Computed values

Q: What does r²SCAN give for the (10-11) surface of ScGaB2O6 in R-3 (half a layer of Ga termination above O, from the bulk band edges)?
A: The surface ionization energy is 8.57 eV.

Task: estimate the r²SCAN result for the (100) surface of TaNaSiO5 in C2/c.
Answer: surface ionization energy 6.40 eV